Formula & Space group & Method & Result \\
\hline
Ti$_3$V & Fm-3m & DFT (r2SCAN) & plasma frequency 3.91 eV; root-mean-square Fermi velocity 3.33 ×10⁵ m/s; resistivity–mean free path product (ρλ) 11.5 ×10⁻¹⁶ Ω m²; current spin polarisation P 3 % \\
Ba$_4$AlSn$_3$ & Pmm2 & DFT (r2SCAN) & plasma frequency 1.68 eV; root-mean-square Fermi velocity 3.26 ×10⁵ m/s; resistivity–mean free path product (ρλ) 69.6 ×10⁻¹⁶ Ω m²; ω$_p$,min 0.38 eV; Drude plasma energy (maximum over directions) 2.12 eV; best-axis ρλ 44.9 ×10⁻¹⁶ Ω m² \\
TiRhIr$_2$ & P4/mmm & DFT (r2SCAN) & plasma frequency 6.05 eV; root-mean-square Fermi velocity 5.35 ×10⁵ m/s; resistivity–mean free path product (ρλ) 7.76 ×10⁻¹⁶ Ω m²; ω$_p$,min 5.58 eV; Drude plasma energy (maximum over directions) 6.28 eV; best-axis ρλ 7.29 ×10⁻¹⁶ Ω m² \\
La$_2$CuGa$_3$Al$_4$ & P-4m2 & DFT (r2SCAN) & plasma frequency 2.87 eV; root-mean-square Fermi velocity 5.02 ×10⁵ m/s; resistivity–mean free path product (ρλ) 35.5 ×10⁻¹⁶ Ω m²; ω$_p$,min 2.01 eV; Drude plasma energy (maximum over directions) 3.22 eV; best-axis ρλ 29.3 ×10⁻¹⁶ Ω m² \\